Calculated properties

AlPSeZn (R3m, no. 160) by HSE06 with spin-orbit coupling where it matters, averaged at 300 K, over all directions -> mean hole mass in HSE06 0.70 mₑ
CuTaS3 (Pnma) by HSE06 with spin-orbit coupling where it matters, averaged at 300 K, over all directions -> mean hole mass in HSE06 1.15 mₑ